When Cd on Ti's site in amorphous TiO2 is calculated with HSE06 (remark: this method failed its lab check; a learned potential made the glass), the standard deviation of the thermodynamic transition level ε(0/-2) with respect to the VBM, over sites is 0.15 eV.